Calculated properties

crystal  symmetry  theory  result
Fe2SbSe4Br  I4/m  r2SCAN+rVV10  unit-cell volume 403.0 Å³; number of atoms in the cell 16
BaScMg2In2  P-3m1  optB86b-vdW  unit-cell volume 169.7 Å³; number of formula units Z 1
ordered Sn0.2Si0.8C  R3m  MACE-MPA-0+D3(BJ) (machine-learned potential)  cell volume (hexagonal axes) 342.2 Å³; number of atoms in the cell 30
Bi8NbSb7O32  P-1  DFT-r2SCAN  volume of the conventional unit cell (Z = 1) 636.5 Å³
B19′ NiTi  -  PET-MAD-S 1.6 (machine-learned potential)  volume of the unit cell (Z = 2) 54.48 Å³
Sn2GeSb  Cm  PBE+D3  unit-cell volume 211.2 Å³; number of atoms in the cell 8
TaNb  Cmmm  DFT-r2SCAN  unit cell volume 72.21 Å³; number of formula units Z 2
Ti3Sn2O8  R-3m  DFT-r2SCAN  unit cell volume (hexagonal axes) 624.4 Å³; number of atoms in the cell 39